crystal, symmetry, functional, result
InI2Br, I4/mmm, r2SCAN+rVV10, volume of the conventional unit cell 294.5 Å³; number of formula units Z 2
NiCu2Sn4, C2/m, r2SCAN+rVV10, volume of the conventional unit cell 261.3 Å³; number of formula units Z 2; volume per atom 18.66 Å³
MnOsF6, P-1, r2SCAN, volume of the conventional unit cell (8 atoms) 107.0 Å³
BaCaCdAg, Amm2, PET-OMAD-S (machine-learned potential), volume of the conventional unit cell (8 atoms) 256.6 Å³
B2 ScCu, Pm-3m, PBEsol, volume of the conventional unit cell 33.20 Å³; number of atoms in the cell 2
Y2H2Te3Se, Pm, rVV10, volume of the conventional unit cell 227.0 Å³; number of atoms in the cell 8; volume per atom 28.37 Å³
Cu3LaAs2, P-3m1, r2SCAN, volume of the conventional unit cell 104.4 Å³; number of formula units Z 1; volume per atom 17.40 Å³
ZrSiC2, P3m1, SevenNet-0 (machine-learned potential), volume of the conventional unit cell 159.9 Å³; number of formula units Z 3; volume per atom 13.33 Å³
HgBi3, Pm-3m, SCAN, volume of the conventional unit cell (4 atoms) 118.0 Å³
L10 NiFe, -, PBE, volume of the conventional unit cell 22.65 Å³; number of atoms in the cell 2
SrAuMnAs2, I-4m2, PBEsol, volume of the conventional unit cell 209.3 Å³; number of atoms in the cell 10
Zn2Pb2SSe3, P3m1, PBEsol, volume of the conventional unit cell 223.4 Å³; number of formula units Z 1
Ga3AlSe3S, P3m1, rev-vdW-DF2, volume of the conventional unit cell 386.3 Å³; number of formula units Z 2
LaRuGe, P4/nmm, PBEsol, volume of the conventional unit cell 128.4 Å³; number of atoms in the cell 6
stannic sulfide, R-3m, r2SCAN+D3(BJ), "volume of the conventional unit cell (hexagonal axes, Z = 3) 208.5 Å³; volume per atom 23.17 Å³"
Tb6FeBi2, P-62m, r2SCAN, volume of the conventional unit cell (Z = 1) 255.3 Å³